DFT results

crystal & space group & system & functional & remark & result \\
\hline
Sn2S3Se & C2/m & +2% biaxial strain in the (001) plane, other dimensions held & CHGNet 0.3.0+D3(BJ) (machine-learned potential) & - & elastic strain energy 3.977 meV per atom; average in-plane normal stress (+ tensile, − compressive) 1.295 GPa \\
LiCa$_{2}$PSe & P4/mmm & (001) in-plane biaxial strain of -3% & DFT (PBEsol) & - & elastic strain energy 20.35 meV per atom; average in-plane normal stress (+ tensile, − compressive) -4.562 GPa \\
UReB$_{3}$ & P6$_{3}$/mmc & (0001) in-plane biaxial strain of +3.6% & SevenNet-l3i5 (machine-learned potential) & - & elastic strain energy 48.88 meV per atom; average in-plane normal stress (+ tensile, − compressive) 18.64 GPa \\
TiMo$_{3}$ & R$\bar{3}$m & (11$\bar{2}$0) in-plane biaxial strain of +1.5% & EAM (force field) & - & elastic strain energy 7.985 meV per atom; average in-plane normal stress (+ tensile, − compressive) 5.168 GPa \\
Ba$_{3}$Mg$_{3}$In$_{2}$Ga & P$\bar{6}$2m & (11$\bar{2}$0) in-plane biaxial strain of +3% & r2SCAN+SOC & doubtful & elastic strain energy 7.724 meV per atom \\
Al$_{2}$NP & P3m1 & (0001) in-plane biaxial strain of -0.5% & vdW-DF2 & - & elastic strain energy 0.572 meV per atom; average in-plane normal stress (+ tensile, − compressive) -1.097 GPa \\
Bi$_{2}$Te$_{2}$O$_{7}$ & C2/m & uniaxial [100] strain of +1% & PET-MAD-S 1.6+D3(BJ) (machine-learned potential) & - & elastic strain energy 0.589 meV per atom; σ$_{uniaxial}$ (tensile > 0) 1.165 GPa \\
In$_{2}$Te$_{5}$ & I4/m & under biaxial strain of -4.5% in the (001) plane, other dimensions fixed & DFT (PBEsol) & - & elastic strain energy 26.84 meV per atom; average in-plane normal stress (+ tensile, − compressive) -3.506 GPa \\